DFT results

orthorhombic Sn3InSb [Imma, no. 74]
functional: G₀W₀@HSE06 with spin-orbit coupling
E_inv (G0W0, negative for inverted bands): -4.28 eV
energy margin of the class assignment at the G0W0 level: 0.02 eV
lasting inversion energy E_inv at the G_0W_0 level: -0.02 eV